compound & space group & case & method & remark & surface energy σ [J/m^2] & experiment \\
\hline
Sc4HfAl2 & R-3m & (10-11) surface, 12.3 Å film & DFT-r2SCAN & - & 1.5 & - \\
Ba2BiScO6(100) slab & No. 225 & - & DFT-r2SCAN & - & 1.1 & - \\
NiPt3(100) slab & No. 123 & half a plane of Pt termination above NiPt & DFT-r2SCAN & - & 2.1 & - \\
Heusler Rh2MnSn(100) slab & - & half a plane of MnSn termination above 2 Rh & DFT-r2SCAN & - & 2.0 & - \\
Cu3Ga3Te4Se2(11-1) slab & No. 5 & - & r²SCAN+rVV10 & - & 0.5 & - \\
TiCoPt(101) slab & No. 63 & - & DFT-r2SCAN & - & 2.1 & - \\
rock-salt KBr(001) slab & No. 225 & film thickness 16.4 Å & PET-OMat-S (machine-learned potential) & - & 0.1 & - \\
MnAl5(10-10) slab & No. 189 & - & DFT-r2SCAN & - & 1.2 & - \\
Zr3Zn11 & Immm & (123) surface & DFT-r2SCAN & - & 1.5 & - \\
Sr4Ga10Ge13 & I-43m & (110) surface & DFT-r2SCAN & - & 0.8 & - \\
FePt4(110) slab & No. 87 & half a plane of Fe termination above Pt & DFT-r2SCAN & - & 2.1 & - \\
AgCu7 & P4/mmm & (110) surface, 7.4 Å film & r²SCAN+D3(BJ) & doubtful: it includes the strain energy of another functional's geometry & 2.0 & - \\
La3MnFe2C6(111) slab & No. 38 & - & DFT-r2SCAN & - & 1.4 & - \\
Rb2LiCrI6(10-10) slab & No. 164 & film thickness 20.5 Å & DFT-PBEsol & - & 0.1 & - \\
RuBiO4(001) slab & No. 14 & film thickness 3.7 Å & DFT (LDA) & doubtful: it includes the strain energy of another functional's geometry & 0.9 & - \\
WZ GaAs(10-10) slab & - & - & DFT-r2SCAN & - & 0.6 & GaAs (F-43m): surface energy 0.73 J/m² (single crystal, (110) face, indentation bend fracture) \\